Q: What does r2SCAN give for Mg3CuO4 [#221]?
A: The calculated band gap is 0.00 eV.